According to HSE06 + SOC, the AlGaAs (93.75% Al)/GaAs heterojunction, coherently strained to (110)-oriented GaAs has an electron barrier from the first layer into the second of -0.119 eV, a hole barrier from the first layer into the second of -0.541 eV, a calculated first layer's gap of 1.964 eV and a calculated second layer's gap of 1.304 eV.
At the HSE06 + SOC level, the ZnSeTe (31.25% Te)/ZnSTe (56.25% Te) heterojunction, coherently strained to (001)-oriented Zn0.5625Mg0.4375Se shows an electron barrier from the first layer into the second of 0.229 eV, a hole barrier from the first layer into the second of -0.069 eV, a calculated first layer's gap of 1.867 eV and a calculated second layer's gap of 2.026 eV.
At the HSE06 + SOC level, the AlGaSb (6.25% Al)/InAlAs (93.75% In) heterojunction, coherently strained to (001)-oriented GaAs0.1875Sb0.8125 shows an electron barrier from the first layer into the second of -0.914 eV, a hole barrier from the first layer into the second of 0.658 eV, a calculated first layer's gap of 0.697 eV and a calculated second layer's gap of 0.441 eV.
At the a dielectric-dependent hybrid + SOC level, β-Al0.75In0.5Ga0.75O3/β-Ga2O3 on β-Al0.75In0.5Ga0.75O3(010) shows an electron barrier from the first layer into the second of -0.065 eV, a calculated first layer's gap of 4.952 eV and a calculated second layer's gap of 4.866 eV.
At the HSE06 + SOC level, the In0.4375Al0.5625As0.75P0.25/In0.1875Ga0.8125As0.875P0.125 heterojunction, coherently strained to (001)-oriented InP shows an electron barrier from the first layer into the second of -0.518 eV, a hole barrier from the first layer into the second of -0.440 eV, a calculated first layer's gap of 1.670 eV and a calculated second layer's gap of 0.712 eV.
According to HSE06 + SOC, the GaPSb (81.25% Sb)/AlAsSb (50% Sb) heterojunction, coherently strained to (001)-oriented InP has an electron barrier from the first layer into the second of 0.0815 eV, a hole barrier from the first layer into the second of 0.694 eV, a calculated first layer's gap of 0.791 eV and a calculated second layer's gap of 1.57 eV.
According to a dielectric-dependent hybrid + SOC, the LaScO3/KNbO3 heterojunction, coherently strained to (001)-oriented KNbO3 (remark: this method failed a lab check: barrier for electrons) has an electron barrier from the first layer into the second of -3.20 eV.
At the HSE06 + SOC level, In0.25Ga0.75N/GaN on GaN(0001) shows an electron barrier from the first layer into the second of 0.656 eV, a calculated first layer's gap of 2.30 eV and a calculated second layer's gap of 3.22 eV.
According to HSE06 + SOC, the InGaAs (18.75% In)/Ge heterojunction, coherently strained to (110)-oriented GaAs (remark: this method failed a lab check: barrier for electrons) has an electron barrier from the first layer into the second of 0.117 eV.
According to HSE06 + SOC, the SiGe (37.5% Ge)/Si heterojunction, coherently strained to (001)-oriented Si0.65625Ge0.34375 has an electron barrier from the first layer into the second of -0.315 eV, a hole barrier from the first layer into the second of 0.218 eV, a calculated first layer's gap of 0.994 eV and a calculated second layer's gap of 0.896 eV.
At the HSE06 + SOC level, the InAlSb (87.5% In)/In0.125Al0.1875Ga0.6875Sb heterojunction, coherently strained to (001)-oriented In0.5625Al0.4375Sb shows an electron barrier from the first layer into the second of -0.031 eV, a hole barrier from the first layer into the second of -0.036 eV, a calculated first layer's gap of 0.336 eV and a calculated second layer's gap of 0.268 eV.
According to a dielectric-dependent hybrid + SOC, the BiScO3/Ba0.5Sr0.5HfO3 heterojunction, coherently strained to (001)-oriented BaZr0.5Ti0.5O3 (remark: this method failed a lab check: barrier for electrons) has an electron barrier from the first layer into the second of 1.500 eV.
At the a dielectric-dependent hybrid + SOC level, the SrZrO3/SrSnO3 heterojunction, coherently strained to (001)-oriented SrZrO3 (remark: this method failed a lab check: barrier for electrons) shows an electron barrier from the first layer into the second of -1.97 eV.
At the HSE06 + SOC level, the GaAs/In0.1875Ga0.8125As0.625P0.375 heterojunction, coherently strained to (001)-oriented In0.1875Ga0.8125P shows an electron barrier from the first layer into the second of -0.00412 eV, a hole barrier from the first layer into the second of 0.141 eV, a calculated first layer's gap of 1.43 eV and a calculated second layer's gap of 1.56 eV.
At the a dielectric-dependent hybrid + SOC level, the SrZr0.25Sn0.75O3/La0.5Y0.5ScO3 heterojunction, coherently strained to (001)-oriented SrZr0.25Sn0.75O3 (remark: this method failed a lab check: barrier for electrons) shows an electron barrier from the first layer into the second of 1.467 eV.
According to HSE06 + SOC, the In0.5625Al0.4375As0.5625Sb0.4375/InAs heterojunction, coherently strained to (110)-oriented InAs has an electron barrier from the first layer into the second of -0.759 eV, a hole barrier from the first layer into the second of 0.158 eV, a calculated first layer's gap of 0.901 eV and a calculated second layer's gap of 0.300 eV.
At the HSE06 + SOC level, ZnS0.0625Se0.9375/Ge on GaAs(110) (remark: this method failed a lab check: barrier for electrons) shows an electron barrier from the first layer into the second of -0.038 eV.
At the HSE06 + SOC level, the MgSeTe (18.75% Te)/ZnMgSe (62.5% Zn) heterojunction, coherently strained to (001)-oriented InP shows an electron barrier from the first layer into the second of -0.374 eV, a hole barrier from the first layer into the second of 0.0285 eV, a calculated first layer's gap of 2.87 eV and a calculated second layer's gap of 2.52 eV.
At the HSE06 + SOC level, the AlGaSb (43.75% Al)/InAlAs (87.5% In) heterojunction, coherently strained to (001)-oriented GaSb shows an electron barrier from the first layer into the second of -1.101 eV, a hole barrier from the first layer into the second of 0.430 eV, a calculated first layer's gap of 1.120 eV and a calculated second layer's gap of 0.448 eV.
At the HSE06 + SOC level, the AlGaSb (6.25% Al)/InGaSb (6.25% In) heterojunction, coherently strained to (001)-oriented GaSb shows an electron barrier from the first layer into the second of -0.0885 eV, a hole barrier from the first layer into the second of -0.0521 eV, a calculated first layer's gap of 0.640 eV and a calculated second layer's gap of 0.499 eV.
At the HSE06 + SOC level, the AlAsP (50% P)/AlGaAs (93.75% Al) heterojunction, coherently strained to (001)-oriented Al0.9375Ga0.0625As shows an electron barrier from the first layer into the second of 0.285 eV, a hole barrier from the first layer into the second of -0.193 eV, a calculated first layer's gap of 1.898 eV and a calculated second layer's gap of 1.990 eV.
At the HSE06 + SOC level, GaAs0.375P0.1875Sb0.4375/InP on InP(001) shows an electron barrier from the first layer into the second of -0.178 eV, a hole barrier from the first layer into the second of 0.754 eV, a calculated first layer's gap of 0.807 eV and a calculated second layer's gap of 1.384 eV.
According to a dielectric-dependent hybrid + SOC, NaSbO3/SrTiO3 on SrTiO3(001) (remark: this method failed a lab check: barrier for electrons) has an electron barrier from the first layer into the second of 1.215 eV.
At the a dielectric-dependent hybrid + SOC level, the β-(Al0.375Ga0.625)2O3/β-Al1.5In0.25Ga0.25O3 heterojunction, coherently strained to (−201)-oriented β-(Al0.375Ga0.625)2O3 shows an electron barrier from the first layer into the second of 0.410 eV, a calculated first layer's gap of 5.95 eV and a calculated second layer's gap of 6.37 eV.